First-principles data

Compound & Symmetry & System & Theory & Remark & Result & measured \\
\hline
Cs$_{2}$RbNpF$_{8}$ & #119 & - & r²SCAN+U & - & Np magnetic moment 1.80 μ_B & - \\
cubic lead sulfide (100) deposited on orthorhombic lead zirconate (001) & - & - & r²SCAN+rVV10 with HSE06 band edges & - & valence band offset (PbS relative to PbZrO$_{3}$) 1.73 eV; conduction band offset (PbS relative to PbZrO$_{3}$) -1.36 eV & - \\
PdGeS$_{3}$ & #12 & Pd$_{i}$ center & HSE06 hybrid DFT & further charges may be stable & transition level ε(+2/+1) measured from the VBM 0.11 eV; transition level ε(+2/+1) measured down from the CBM 2.11 eV; transition level ε(+1/0) measured from the VBM 1.08 eV; transition level ε(+1/0) measured down from the CBM 1.15 eV & - \\
Y$_{2}$NiCoO$_{6}$ & #14 & at 300 K & r²SCAN+U & - & median heat-carrier MFP 38 nm; median group speed of heat-conducting phonon modes 3.5 km/s; median τ$_{ph}$ (heat carriers) 10 ps & - \\
Na2[B(OH)4]Cl & P4/nmm & - & r2SCAN meta-GGA & - & density-of-states mass of conduction electrons 0.50 m₀; effective density of states in the conduction band at room temperature 8.8e+18 cm⁻³; energy distance from the lowest conduction band to the next 1.25 eV; hole eff. mass 5.0 m₀; effective hole mass for density of states calculations 6.7 m₀; hole effective density of states (Nv) at room temperature 4.4e+20 cm⁻³ & - \\
Sb$_{2}$Se$_{3}$ (antimony triselenide) & #12 & - & HSE06 with spin–orbit coupling & - & Seebeck coefficient S of the undoped material at 600 K -299 μV/K; Seebeck coefficient S of the undoped material at 900 K -244 μV/K & - \\
theta-Al2O3 & C2/m & - & r2SCAN meta-GGA & - & bulk modulus 205 GPa & Al2O3 (phase not stated): bulk modulus = 239 GPa \\
BaMn$_{2}$P$_{2}$ & #139 & - & HSEsol & - & calculated VBM–CBM gap 0.95 eV & - \\